Simulation summary

Within PET-OMat-S (machine-learned potential), Mg3 Zr1 (No. 123) is found to have a unit cell volume (Z = 1) of 88.99 Å³ and a volume per atom of 22.25 Å³.

Within PET-OMAD-S (machine-learned potential), α-B (R-3m) is found to have a unit cell volume (hexagonal axes, 36 atoms) of 258.0 Å³ and a volume per atom of 7.166 Å³.

Within r2SCAN, Ir1 P1 Sb1 (No. 14) is found to have a unit cell volume (Z = 4) of 223.8 Å³ and a volume per atom of 18.65 Å³.

Ca1 Ge2 O5 (No. 2) was studied in r2SCAN, where its unit cell volume (Z = 2) equals 182.7 Å³.

Hf11 Ru1 (No. 71) was studied in PET-OMAD-S (machine-learned potential), where its unit cell volume (Z = 2) equals 497.5 Å³.

Within r2SCAN0, BOF (boron fluoride oxide) (No. 82) is found to have a unit cell volume of 352.6 Å³ and a number of formula units Z of 8.

Within r2SCAN, PbO2 (Pm) is found to have a unit cell volume of 768.5 Å³ and a number of atoms in the cell of 48.

Within r2SCAN, Hf3 O8 Si1 (No. 121) is found to have a unit cell volume of 253.4 Å³, a number of formula units Z of 2 and a volume per atom of 10.56 Å³.

Ge1 Si3 (No. 115) was studied in r2SCAN, where its unit cell volume equals 83.29 Å³, its number of formula units Z equals 1 and its volume per atom equals 20.82 Å³.

Within r2SCAN, Ga2 Te1 Y2 (No. 166) is found to have a unit cell volume (hexagonal axes, Z = 3) of 365.2 Å³ and a volume per atom of 24.35 Å³.

Within PBE, NaRbSn2I6 (P4/mmm) is found to have a unit cell volume (10 atoms) of 490.1 Å³.

Within r2SCAN, C2 Hf4 In1 P1 (No. 187) is found to have a unit cell volume of 131.3 Å³ and a number of atoms in the cell of 8.